DFT results

| crystal | space group | case | functional | remark | result |
|---|---|---|---|---|---|
| NiPd2 | No. 139 | - | HSE06 hybrid DFT | without LO-TO splitting | maximum zone-center phonon frequency (no LO-TO splitting) 233 1/cm |
| Al4GaPd | No. 141 | - | r2SCAN meta-GGA | - | L* value 79; a* value -2; CIELAB b* (+ yellow, − blue) -10; C* 10 |
| MnCo3Pt4 | Pmma | - | r2SCAN meta-GGA | - | computed band gap 0.00 eV |
| CePd2P2 | I4/mmm | - | r2SCAN meta-GGA | - | average imaginary part of the interband relative permittivity (800–2500 nm) 24 |
| LiNb2O4 | No. 58 | - | r2SCAN meta-GGA | - | E_f -2.58 eV/atom |
| Hf2FePtSb2 | I-42d | - | r2SCAN meta-GGA | - | elastic shear modulus 75.8 GPa; modulus of elasticity in tension 195 GPa; Poisson coefficient 0.29; density 11.9 g/cm^3; inverse volume compressibility 153 GPa; universal anisotropy index A^U 0.01 |
| LuPt2Si2 | P4/nmm | - | r2SCAN meta-GGA | - | (ρλ)_max (worst transport axis) 18.2 ×10⁻¹⁶ Ω m² |
| amorphous Ta75Ba13Ge12 oxide | - | - | r2SCAN+rVV10 | a learned potential made the glass | density 7.03 g/cm^3 |
| CaGaScZn | No. 216 | - | r2SCAN meta-GGA | - | density of electronic states at εF 0.46 per eV per atom |
| Cs2GeS4 | No. 12 | for T = 300 K | r2SCAN+rVV10 | - | cubic-to-harmonic force ratio in percent at classical thermal displacements 22; percentage share of four-phonon interactions in the scattering of heat-conducting phonons 11; percentage of lattice thermal conductivity from wave-like tunnelling 13 |
| SrCaMg2Sn2 | P3m1 | - | r2SCAN meta-GGA | - | optical absorption per unit volume of a small spherical particle in water between 400 and 700 nm 12 μm²/μm³; optical absorption per unit volume of a small spherical particle in water between 700 and 1350 nm 1.1 μm²/μm³ |
| GePb2S4 | No. 14 | - | r2SCAN+rVV10 and r2SCAN | - | mean longitudinal optical phonon energy 23 meV |
| F3HSn | No. 14 | - | r2SCAN+rVV10 | - | E above hull 16 meV per atom; cohesive energy (E_coh) 3.82 eV/atom; density 4.16 g/cm^3; DFT+SOC formation energy -2.120 eV/atom |
| AsInTeZn | No. 160 | antisite tellurium on the arsenic sublattice (Te_As) | HSE06 hybrid DFT | - | (0/+1) level relative to the valence band maximum 1.01 eV; donor ionization energy (0/+1) 0.00 eV |
| AlInN2 | No. 26 | manganese incorporated on the indium sublattice (Mn_In), assuming phase equilibrium with the bulk decomposition products | r2SCAN with HSE06 band edges | - | formation energy in the -1 charge state with the Fermi level at the valence band maximum 2.98 eV |
| NH4CoPO4·H2O | No. 62 | - | r2SCAN+U+rVV10 shifted to the HSE06 gap | - | energy at which direct absorption first reaches 1 per micrometre 4.93 eV; computed absorption edge offset above Eg 0.29 eV; energy at which direct absorption first reaches 10 per micrometre 7.23 eV; absorption coefficient at 589 nm from direct transitions 0.00 per μm; ideal PCE at 0.5 μm absorber thickness (direct transitions only) 0.0 % |
| BCu2InSe4 | No. 82 | tin incorporated on the indium sublattice (Sn_In), Δμ at the growth limit of lowest defect ΔHf | r2SCAN with HSE06 band edges | - | defect formation energy with EF halfway between the VBM and CBM 0.91 eV |
| Br5PSr4 | No. 12 | for T = 300 K | r2SCAN+rVV10 | - | lattice thermal conductivity along the a axis within a single 100 nm grain 0.85 W/m-K; lattice contribution to the thermal conductivity along b within one grain of size 100 nm 1.5 W/m-K; single-grain lattice thermal conductivity κl (c axis, 100 nm grain) 0.64 W/m-K |
| CaAu8In2 | C2/m | - | r2SCAN meta-GGA | - | elastic constant C44 26.9 GPa; elastic constant C55 12.2 GPa; elastic constant C66 22.0 GPa; elastic constant C15 5.6 GPa; elastic constant C25 2.6 GPa; elastic constant C35 1.4 GPa |
| Tm5ZrMnCo9Si2 | P3m1 | - | PBEsol+DMFT at 600 K with a fixed double counting | 4f levels left out | magnetic-ion contribution to the states at the poorer edge of the DMFT gap (0 if there is no gap or a wide band sets it) 0.00 % |
| MgV2O4 | P1 | - | r2SCAN+U | - | μ0M 0.21 T |
| Al4O8Si | No. 12 | aluminum interstitial (Al_i) | r2SCAN with HSE06 band edges | further charges may be stable | emission FWHM at 300 K for hole capture in charge state +2 0.98 eV |
| amorphous Ta2O5 | - | selenium incorporated on the oxygen site (Se_O), site-to-site average | HSE06 hybrid DFT | this method missed its lab check; a learned potential made the glass | +1 → +2 charge transition level above the valence band top, atoms fixed in the relaxed structure of charge state +1 0.75 eV; vertical transition level (+1 → +2), depth below the conduction band minimum 4.14 eV; +1 → 0 charge transition level above the valence band top, atoms fixed in the relaxed structure of charge state +1 3.60 eV; vertical transition level (+1 → 0), depth below the conduction band minimum 1.29 eV; 0 → +1 charge transition level above the valence band top, atoms fixed in the relaxed structure of charge state 0 1.00 eV; vertical transition level (0 → +1), depth below the conduction band minimum 3.89 eV |
| AlCa2O6W | No. 14 | - | r2SCAN+U | - | pressure derivative of the band gap -3.4 meV/GPa; computed dE_g/d ln V 0.64 eV; computed direct-gap volume deformation potential aV 1.33 eV; log-log slope of magnetic moment versus volume 0.24; inverse volume compressibility 189 GPa |
| Mg3SSe2 | No. 9 | - | r2SCAN meta-GGA | - | E_f -1.52 eV/atom |
| tetragonal Sn (100) grown on cubic AlAs (110) | - | - | r2SCAN+rVV10 | this method failed a lab check: work of separation | work of separation 0.792 J/m² |
| Al4CuY3 | No. 59 | - | r2SCAN meta-GGA | - | 450 nm reflectance 49 %; 550 nm reflectance 53 %; 633 nm reflectance 55 %; 650 nm reflectance 56 % |
| Ba2Bi2SY2 | No. 139 | - | r2SCAN+rVV10 | - | (ρλ)_max (worst transport axis) 46.2 ×10⁻¹⁶ Ω m² |
| Cu3FeO6 | No. 65 | nitrogen incorporated on the oxygen sublattice (N_O) (4-fold site), substitution level 1/18 | r2SCAN meta-GGA | not the ground state; doubtful | density of states N(E) averaged over approximately EF ± 0.4 eV 0.340 states/eV per atom; spin polarisation near the Fermi level -2.98 %; net spin magnetic moment per cell 10.75 μ_B; max. atomic spin moment ms 3.299 μ_B |
| CrMn2O5 | No. 13 | - | r2SCAN+U | - | E_f -2.03 eV/atom |
| ZrBr | R-3m | - | r2SCAN + SOC | The undoped crystal's own electrons and holes change the coefficient by 10 μV/K or more up to 10²⁰ per cm³ at 300 K, up to 10²⁰ at 600 K and up to 10²⁰ at 900 K, and the second set's often at heavier doping and lower temperature too. Those values, of which some even have their sign reversed, hang on the gap, and on giving electrons and holes the same relaxation time. r2SCAN usually makes a gap too narrow. HSE06 gives these bands a gap of 0.13 eV | intrinsic a-axis thermopower at 600 K -9 μV K⁻¹; intrinsic a-axis thermopower at 900 K -18 μV K⁻¹; Sc (undoped, 300 K) -230 μV K⁻¹; Sc (undoped, 600 K) -256 μV K⁻¹; Sc (undoped, 900 K) -275 μV K⁻¹ |
| zinc aluminum telluride (ZnAl2Te4) | No. 82 | magnesium incorporated on the aluminum sublattice (Mg_Al), 2b lattice site, (x, y, z) = (0, 0, 0.5), growth limit where this defect forms most easily | r2SCAN+rVV10 with HSE06 band edges | - | defect formation energy with EF halfway between the VBM and CBM 0.15 eV |